Cs$_2$Na$_2$ZrS$_3$Se (space group P1) was studied in r2SCAN meta-GGA, where its conventional cell volume equals 339.9 Å³ and its number of formula units Z equals 1.
Ba5Sb2OSe (space group P4/mmm) was studied in r2SCAN meta-GGA, where its conventional cell volume equals 336.1 Å³ and its number of formula units Z equals 1.
Within r2SCAN meta-GGA, Pb$_2$CdSnSe$_4$ (space group Cmmm) is found to have a conventional cell volume of 439.1 Å³ and a number of formula units Z of 2.
LaCoBi$_2$ (space group P4/nmm) was studied in GGA-PBEsol, where its conventional cell volume (8 atoms) equals 200.7 Å³ and its volume per atom equals 25.09 Å³.
La$_5$Co$_2$Pd (space group I4/mcm) was studied in r2SCAN meta-GGA, where its conventional cell volume (Z = 4) equals 826.2 Å³.
Within r2SCAN meta-GGA, Cs$_2$MnTe$_3$O$_{12}$ (space group R-3m) is found to have a conventional cell volume (hexagonal axes) of 768.4 Å³ and a number of formula units Z of 3.
Within r2SCAN meta-GGA, CsBaSiTe3 (space group C2/m) is found to have a conventional cell volume of 1107 Å³, a number of formula units Z of 4 and a volume per atom of 46.12 Å³.
VSn$_2$ (space group Fddd) was studied in GGA-PBE, where its conventional cell volume equals 984.9 Å³ and its number of atoms in the cell equals 48.
Within r2SCAN meta-GGA, ZnGaAsS (space group R3m) is found to have a conventional cell volume (hexagonal axes, Z = 3) of 255.2 Å³.
NiAg (space group R-3m) was studied in GGA-PBE, where its conventional cell volume (hexagonal axes, 6 atoms) equals 86.05 Å³.
Within PET-OMat-S (machine-learned potential), Ir$_2$CoCuAl$_2$ (space group P4mm) is found to have a conventional cell volume (Z = 2) of 155.0 Å³.
KTlCdSnSe$_4$ (space group I222) was studied in r2SCAN meta-GGA, where its conventional cell volume (16 atoms) equals 460.5 Å³.
Within r2SCAN meta-GGA, Zr4TiNbN6 (space group Amm2) is found to have a conventional cell volume (Z = 2) of 273.9 Å³ and a volume per atom of 11.41 Å³.
Hg$_4$SiGe$_3$ (space group R3m) was studied in r2SCAN meta-GGA, where its conventional cell volume (hexagonal axes, 24 atoms) equals 634.1 Å³.
MgHg$_3$SeTe$_3$ (space group R3m) was studied in SG4, where its conventional cell volume (hexagonal axes) equals 778.6 Å³, its number of formula units Z equals 3 and its volume per atom equals 32.44 Å³.
Within DFT-LDA, TiSi$_3$O$_8$ (space group Cmmm) is found to have a conventional cell volume of 197.2 Å³ and a number of formula units Z of 2.
Within rev-vdW-DF2, In4GaP5 (space group I-4) is found to have a conventional cell volume of 504.8 Å³ and a number of formula units Z of 2.
Within r2SCAN meta-GGA, aluminum arsenate (space group I4$_1$md) is found to have a conventional cell volume (24 atoms) of 215.0 Å³ and a volume per atom of 8.960 Å³.
ScGa$_3$O$_6$ (space group Cm) was studied in GFN1-xTB (tight binding), where its conventional cell volume equals 206.7 Å³ and its number of atoms in the cell equals 20.
LaSb$_2$O$_4$Cl (space group P4/mmm) was studied in SCAN+rVV10, where its conventional cell volume (8 atoms) equals 131.0 Å³.
Within mBEEF, Ta4NiPt3Si4 (space group P-43m) is found to have a conventional cell volume (12 atoms) of 198.4 Å³ and a volume per atom of 16.54 Å³.
Within HSEsol, AgAlSi$_2$P$_4$ (space group I-42m) is found to have a conventional cell volume of 306.9 Å³ and a number of atoms in the cell of 16.
Within GGA-PBE, h-zirconium ruthenium phosphide is found to have a conventional cell volume (9 atoms) of 138.3 Å³.
Within PET-MAD-S 1.6 (machine-learned potential), Y$_6$P$_3$TeSe$_2$ (space group C2/m) is found to have a conventional cell volume (Z = 2) of 587.8 Å³.